With HISS+SOC, we obtain for hexagonal AuRhO2 (gold rhodium oxide) (P6_3/mmc) a m_e* of 0.65 m0.